First-principles data

When ScInTe2 (R-3m) is calculated with r2SCAN+rVV10, the calculated bandgap is 0.00 eV. We ran r2SCAN+rVV10 on Sn2Te3 (Pnma) and found that its average QTAIM atomic volume of Sn is 26.3 Å^3 and its average QTAIM atomic volume of Te is 38.3 Å^3. When La2Mo2Ge2C (C2/m) is calculated with DFT-r2SCAN, the average imaginary part of the interband relative permittivity (800–2500 nm) is 25. We ran DFT-r2SCAN on a neutral In-on-As antisite (site 3 of 5) in In7AlAs5Sb3 (Pm) (32-atom cell) and found that its calculated HOMO-LUMO energy gap ΔEHL is 0.000 eV. When Fe(Zn) in CsTbZnSe3 (Cmcm) is calculated with r2SCAN+rVV10 with HSE06 band edges, the zero-phonon line for hole capture in charge state -1 is 1.94 eV, the lattice reorganization energy λ (h⁺ capture, initial q = -1) is 0.39 eV, the mean phonon energy of the q → q + 1 hole-capture transition with q = -1 is 19 meV, the Huang–Rhys factor (lower bound) for hole capture in the -1 charge state is 20.4, the classical activation barrier to radiationless hole capture at a centre of charge -1 is 1.55 eV and the emission peak energy for radiative hole capture in charge state -1 is 1.55 eV. We ran DFT-r2SCAN on KSr3Ta4O12(11-20) (P-6m2) and found that its specific surface energy is 0.85 J m⁻². When La2HfO5 (Pnma) is calculated with DFT-r2SCAN, the rms vibrational amplitude of La in the a direction at 298 K is 0.072 Å, the RMS atomic displacement (La, b axis, 298 K) is 0.063 Å, the La c-axis RMS displacement at 298 K is 0.074 Å, the rms vibrational amplitude of Hf in the a direction at 298 K is 0.064 Å, the RMS atomic displacement (Hf, b axis, 298 K) is 0.057 Å and the Hf c-axis RMS displacement at 298 K is 0.063 Å. When hexagonal niobium disilicide (0001) on top of monoclinic arsenic trisulfide (010) is calculated with r2SCAN+rVV10, the minimum interfacial distance is 2.30 Å and the interface dipole is -0.912 eV. When Fe3Te4 (R-3) is calculated with DFT-r2SCAN, the normalized volume derivative of the magnetic moment, (V/M)(dM/dV) is 0.38 and the hydrostatic bulk modulus is 34.5 GPa. We ran DFT-r2SCAN on AlGeO3 (P-31m) and found that its calculated bandgap is 4.10 eV. We ran DFT-r2SCAN on FeTa3N6 (P1) and found that its volume per atom is 12.4 Å3/atom. When SiBrCl2 (C2/m) is calculated with phonons at Γ and the response to a field (r2SCAN+rVV10), the static dielectric constant used in AMSET is 3.3 and the effective phonon energy for polar optical scattering is 42 meV. We ran r2SCAN+U on KMoF6 (Immm) and found that its electron effective mass me* along the a direction is 16 m_0, its effective mass of electrons along the crystallographic b axis is 18 m_0 and its c-axis electron effective mass is 46 m_0. We ran DFT-PBEsol on Cu3Au-type Ni3In (FM state) and found that its volume per atom is 12.5 Å3/atom. We ran DFT-r2SCAN on Nb4Al (Fmmm) and found that its volume per atom is 17.6 Å3/atom. When a substitutional boron impurity at the zinc site in kesterite Cu2GeTe4Zn (1 in every 5 substituted) is calculated with PET-OMat-S (machine-learned potential), the substitution energy E_sub is 2.31 eV.